{"compound": "tetragonal La2Pt4AlSi3", "space_group": "P-4m2", "method": "r2SCAN", "nearest neighbours (Pt–Si) [Å]": 2.45, "nearest neighbours (Pt–Al) [Å]": 2.51, "nearest neighbours (La–Pt) [Å]": 3.26}
{"compound": "rhombohedral Li2TlCeBr6", "space_group": "R3", "method": "r2SCAN+U", "nearest neighbours (Li–Br) [Å]": 2.69, "nearest neighbours (Ce–Br) [Å]": 2.93, "nearest neighbours (Tl–Br) [Å]": 3.22}
{"compound": "orthorhombic TiTaB3", "space_group": "Cmcm", "method": "r2SCAN", "nearest neighbours (B–B) [Å]": 1.74, "nearest neighbours (Ta–B) [Å]": 2.37, "nearest neighbours (Ti–B) [Å]": 2.38}
{"compound": "trigonal PbZnCoF6", "space_group": "P-31c", "method": "r2SCAN+U", "nearest neighbours (Zn–F) [Å]": 2.03, "nearest neighbours (Co–F) [Å]": 2.04, "nearest neighbours (Pb–F) [Å]": 2.47}
{"compound": "monoclinic C7H13NO8", "space_group": "P2_1", "method": "r2SCAN+rVV10", "nearest neighbours (H–O) [Å]": 0.97, "nearest neighbours (H–N) [Å]": 1.03, "nearest neighbours (C–H) [Å]": 1.09, "nearest neighbours (C–O) [Å]": 1.22}
{"compound": "monoclinic KCu2Sc3Se6", "space_group": "C2/m", "method": "r2SCAN", "nearest neighbours (Cu–Se) [Å]": 2.41, "nearest neighbours (Sc–Se) [Å]": 2.67, "nearest neighbours (K–Se) [Å]": 3.56}
{"compound": "triclinic Sr2ScMoO6", "space_group": "P-1", "method": "r2SCAN+U", "nearest neighbours (Mo–O) [Å]": 1.91, "nearest neighbours (Sc–O) [Å]": 2.08, "nearest neighbours (Sr–O) [Å]": 2.56}
{"compound": "orthorhombic Ho3Cu4Sn4", "space_group": "Immm", "method": "r2SCAN", "nearest neighbours (Cu–Cu) [Å]": 2.59, "nearest neighbours (Cu–Sn) [Å]": 2.60, "nearest neighbours (Ho–Sn) [Å]": 3.02}
{"compound": "orthorhombic Nb4PtC2", "space_group": "Cmcm", "method": "r2SCAN", "nearest neighbours (Nb–C) [Å]": 2.18, "nearest neighbours (Nb–Pt) [Å]": 2.64}
{"compound": "rhombohedral Sc7BBr12", "space_group": "R-3", "method": "r2SCAN+rVV10", "nearest neighbours (Sc–B) [Å]": 2.34, "nearest neighbours (Sc–Br) [Å]": 2.69}
{"compound": "monoclinic K2Y2TiS6", "space_group": "C2/m", "method": "r2SCAN+rVV10", "nearest neighbours (Ti–S) [Å]": 2.47, "nearest neighbours (Y–S) [Å]": 2.72, "nearest neighbours (K–S) [Å]": 3.13}
{"compound": "rhombohedral Li3Ce3MnSe8", "space_group": "R-3m", "method": "r2SCAN", "nearest neighbours (Mn–Se) [Å]": 2.67, "nearest neighbours (Li–Se) [Å]": 2.82, "nearest neighbours (Ce–Se) [Å]": 2.91}